First-principles data

Formula & Symmetry & Case & Functional & Remark & Result \\
\hline
Ag$_2$RuLa$_3$ & Immm & - & r2SCAN & - & real part of the dielectric constant at a wavelength of 633 nm -5.2; imaginary part of the relative permittivity at 633 nm 19 \\
film of cubic aluminum phosphide (100) on tetragonal zinc tin phosphide (100), fit 3 & - & - & r2SCAN+rVV10 with dielectric-dependent hybrid r2SCAN band edges & not checked against measurements & band offset VBM(AlP) − VBM(ZnSnP$_2$) -0.89 eV; band offset CBM(AlP) − CBM(ZnSnP$_2$) -0.12 eV \\
K2PbSeTe & P21/m & (010) surface, 11.3 Å film & HSEsol & - & VBM depth below vacuum 4.38 eV \\
ordered Cd$_{0.2}$Zn$_{0.8}$O & Immm & [010] axis strained uniaxially by +3% & PBEsol & - & volume 10.6 Å³ per atom \\
Ag$_2$Rb$_3$F$_9$ & P$\bar{3}$m1 & - & r2SCAN & - & zz component of the Ag electric-field-gradient tensor in its principal axis system 0.28 ×10²¹ V/m²; EFG asymmetry parameter η at the Ag site 0.00 \\
VPaI$_6$ & P$\bar{3}$1m & - & r2SCAN+U+rVV10 & - & c-axis hole mass m$_h$,c 7.3 m_0 \\
TiNF & Pmmn & - & rev-vdW-DF2 & - & total magnetic moment per atom 0.00 μB/atom \\
α-GaLiO$_2$ & R$\bar{3}$m & - & an optimally tuned hybrid (PBE-based, with a spin-orbit correction) & - & calculated optimally tuned hybrid-functional separation between the lowest direct gap and the fundamental gap 0.20 eV \\
BeSrSbH & P3m1 & [0001] axis strained uniaxially by -1.5% & PBEsol & without LO-TO splitting & highest optical phonon frequency at Γ 1475 cm⁻¹ \\
SnGe3 & R3m & - & GFN1-xTB (tight binding) & - & volume 26.3 Å³ per atom \\
CuZr$_2$As$_4$ & P$\bar{4}$m2 & +0.75% (001) biaxial strain & HISS & - & volume 18.4 Å³ per atom \\
Cu$_7$PbSr$_8$F$_{32}$ & Immm & - & r2SCAN+U & - & shear modulus 26 GPa; elastic modulus 70 GPa \\